- Mn₂NdBaO₆ (P4/mmm, tetragonal): OFR2 (remark: doubtful: the cell isn't fully relaxed) unit cell volume (Z = 1) 114.5 Å³
- HgPbSeTe (P4mm, tetragonal): r2SCAN meta-GGA unit cell volume (Z = 2) 236.7 Å³
- AuPt₅ (Cmmm, orthorhombic): BEEF-vdW unit cell volume (12 atoms) 196.1 Å³
- Zn₂NiCa₂ (C2/m, monoclinic): r2SCAN meta-GGA unit cell volume 433.0 Å³, number of formula units Z 4, volume per atom 21.65 Å³
- AgW₇ (Cmmm, orthorhombic): MACE-MPA-0 (machine-learned potential) unit cell volume 258.9 Å³, number of atoms in the cell 16
- molybdenum mononitride (P6₃/mmc, hexagonal): GGA-PBEsol unit cell volume (8 atoms) 78.47 Å³, volume per atom 9.809 Å³
- TiHfYKO₆ (F4̄3m, cubic): GGA-PBEsol unit cell volume 496.9 Å³, number of atoms in the cell 40, volume per atom 12.42 Å³
- Ti₂MgO₄ (P1, triclinic): r²SCAN+U unit cell volume (56 atoms) 621.0 Å³
- CsRb3Pd2H8 (P-4): SevenNet-l3i5 (machine-learned potential) unit cell volume 317.8 Å³, number of atoms in the cell 14
- Sn₄Te₃S₂Se₃ (Cm, monoclinic): rVV10 unit cell volume 684.7 Å³, number of formula units Z 2, volume per atom 28.53 Å³
- Ga₂PdRh₃ (P2/m, monoclinic): GGA-PBEsol unit cell volume (6 atoms) 82.13 Å³
- BiLiSr (P6₃/mmc, hexagonal): DFT-LDA unit cell volume 164.9 Å³, number of atoms in the cell 6
- AuAgI₂ (C2, monoclinic): DFT-LDA unit cell volume 230.6 Å³, number of formula units Z 2
- Pd₉FeTi₂ (P4/mmm, tetragonal): GGA-PBEsol unit cell volume 172.0 Å³, number of atoms in the cell 12
- Pt2Ge (P63/mmc): MACE-MPA-0 (machine-learned potential) unit cell volume (Z = 2) 93.98 Å³
- Zn₄ZrSrSb₄ (P2/m, monoclinic): MACE-MPA-0 (machine-learned potential) (remark: doubtful: it relaxed to a cell whose proportions differ from the given one's by over 8%) unit cell volume 251.2 Å³, number of atoms in the cell 10